Calculated properties

Q: What does PBEsol give for AlIrLiPt in F-43m, No. 216?
A: The unit cell volume (16 atoms) is 204.2 Å³ and the volume per atom is 12.76 Å³.

Q: What does HSEsol give for GaNi<sub>4</sub>Ti in Cmmm, No. 65?
A: The cell volume (12 atoms) is 144.5 Å³.

Task: estimate the r2SCAN+rVV10 result for CdLiO<sub>4</sub>P in I-4, No. 82.
Answer: volume of the conventional unit cell (14 atoms) 176.4 Å³

Task: estimate the r2SCAN+rVV10 result for Hg<sub>2</sub>Te<sub>3</sub>Zn in Cc, No. 9.
Answer: conventional cell volume 775.2 Å³ and number of formula units Z 4

Q: What does LDA give for Ag<sub>2</sub>MgSn in P4/mmm, No. 123?
A: The cell volume (Z = 1) is 72.86 Å³ and the volume per atom is 18.22 Å³.

Q: What does PET-OMat-S (machine-learned potential) give for GeTi<sub>2</sub> in P-62m, No. 189?
A: The conventional cell volume (9 atoms) is 147.8 Å³.

Task: estimate the LDA result for GeSc<sub>2</sub>Te<sub>4</sub> in Cccm, No. 66.
Answer: cell volume (Z = 4) 767.1 Å³

Q: What does r2SCAN+rVV10 give for Be2I3Cl in C2?
A: The unit cell volume (12 atoms) is 358.8 Å³ and the volume per atom is 29.90 Å³.

Task: estimate the r2SCAN+U result for NiO<sub>5</sub>PRh in C2/c, No. 15.
Answer: unit cell volume (Z = 4) 351.0 Å³

Task: estimate the HSE06 result for Ca<sub>2</sub>FeLiN<sub>2</sub> in P4<sub>2</sub>/mcm, No. 132.
Answer: unit cell volume (Z = 2) 188.0 Å³ and volume per atom 15.67 Å³

Task: estimate the MACE-MPA-0 (machine-learned potential) result for C<sub>4</sub>NbTa<sub>3</sub> in P4/mmm, No. 123.
Answer: unit cell volume 89.98 Å³, number of formula units Z 1 and volume per atom 11.25 Å³

Q: What does PW91 give for Al<sub>2</sub>C<sub>4</sub>Nb<sub>3</sub>Ti<sub>3</sub> in P-3m1, No. 164?
A: The unit cell volume is 157.8 Å³, the number of formula units Z is 1 and the volume per atom is 13.15 Å³.

Q: What does r2SCAN give for MgSe<sub>4</sub>Zn<sub>3</sub> in Pm, No. 6?
A: The volume of the unit cell is 189.0 Å³, the number of formula units Z is 1 and the volume per atom is 23.63 Å³.

Task: estimate the r2SCAN result for Pd<sub>3</sub>Sr<sub>2</sub>Zn<sub>6</sub> in P-62m, No. 189.
Answer: volume of the conventional unit cell (Z = 1) 215.6 Å³

Task: estimate the PBEsol result for HfMgZn in P4/nmm, No. 129.
Answer: unit cell volume (6 atoms) 112.8 Å³ and volume per atom 18.80 Å³

Q: What does r2SCAN give for CaI2 in P42/mnm?
A: The volume of the conventional unit cell is 256.8 Å³, the number of formula units Z is 2 and the volume per atom is 42.80 Å³.

Q: What does r2SCAN give for Cu<sub>5</sub>Ga<sub>3</sub>La<sub>2</sub> in Pm, No. 6?
A: The volume of the unit cell is 180.4 Å³ and the number of formula units Z is 1.

Task: estimate the HSE06 result for Ba<sub>6</sub>O<sub>8</sub>Zr in Fm-3m, No. 225.
Answer: volume of the conventional unit cell 1241 Å³ and number of atoms in the cell 60

Task: estimate the PBE+U result for As<sub>2</sub>Hg<sub>2</sub>MnO<sub>9</sub> in I4cm, No. 108.
Answer: unit cell volume (Z = 4) 914.5 Å³ and volume per atom 16.33 Å³

Q: What does MACE-MPA-0 (machine-learned potential) give for CoMo<sub>2</sub>Ni<sub>3</sub>Si<sub>6</sub> in Pm, No. 6?
A: The unit cell volume (Z = 1) is 163.5 Å³ and the volume per atom is 13.63 Å³.

Q: What does r2SCAN+rVV10 give for Mg(HF)2(BF4)2 in P21/c?
A: The unit cell volume (30 atoms) is 309.6 Å³.

Q: What does PET-MAD-S 1.6 (machine-learned potential) give for SnSiC2 in I-42d?
A: The conventional cell volume is 207.3 Å³ and the number of atoms in the cell is 16.

Q: What does r2SCAN+D3(BJ) give for InGaTe3 in Cmc21?
A: The conventional cell volume is 644.4 Å³ and the number of formula units Z is 4.

Q: What does PET-MAD-S 1.6 (machine-learned potential) give for RhSb<sub>3</sub> in Im-3, No. 204?
A: The cell volume V is 805.0 Å³ and the number of atoms in the cell is 32.

Task: estimate the SevenNet-0 (machine-learned potential) result for AlIn in P4/mmm, No. 123.
Answer: conventional cell volume 44.64 Å³ and number of formula units Z 1

Task: estimate the r2SCAN result for AgHoS<sub>2</sub> in P4<sub>1</sub>2<sub>1</sub>2, No. 92.
Answer: cell volume (Z = 8) 714.9 Å³

Q: What does PBEsol give for L10 CoPd?
A: The volume of the unit cell (Z = 1) is 25.33 Å³.

Q: What does r2SCAN give for ThPt3 in P63/mmc?
A: The unit cell volume (Z = 6) is 450.5 Å³.

Task: estimate the r2SCAN result for AgPdSn<sub>6</sub> in R-3, No. 148.
Answer: unit-cell volume (hexagonal axes) 599.9 Å³ and number of atoms in the cell 24

Q: What does r2SCAN give for zinc-blende Sn<sub>0.5</sub>Ge<sub>0.5</sub>?
A: The cell volume is 230.2 Å³, the number of atoms in the cell is 8 and the volume per atom is 28.78 Å³.

Task: estimate the PET-OMat-S (machine-learned potential) result for WO3 in Pm-3m.
Answer: unit cell volume (Z = 1) 57.39 Å³

Task: estimate the r2SCAN result for SrMgPdGe2 in I-4m2.
Answer: unit cell volume 208.0 Å³, number of atoms in the cell 10 and volume per atom 20.80 Å³